Calculated properties

V$_4$ZnC$_2$S (P$\bar{6}$m2), (11$\bar{2}$0) surface, 4.5 Å thick by PBEsol+DMFT => γ 16.112 mJ/(mol K²)
WVS4 (Cm, monoclinic), two-dimensional (2D) nanosheet, thickness 1 layer by PBEsol+DMFT => γ 7.764 mJ/(mol K²)
NbPt2Co (P4/mmm) by PBEsol+DMFT => γ 3.220 mJ/(mol K²)
InCoS2 (P63/mmc) by PBEsol+DMFT => γ 4.212 mJ/(mol K²)
WIrNi$_4$ (F$\bar{4}$3m) by PBEsol+DMFT => γ 25.224 mJ/(mol K²)
Cr$_3$Co$_4$Zn (R$\bar{3}$m) by PBEsol+DMFT => γ 193.92 mJ/(mol K²)
CoAuIn (P3m1), (11$\bar{2}$0) surface, 4.4 Å thick by PBEsol+DMFT => γ 45.30 mJ/(mol K²)
MnFe$_2$Ni (P4/mmm), under biaxial strain of +0.8% in the (001) plane by PBEsol+DMFT => γ 42.80 mJ/(mol K²)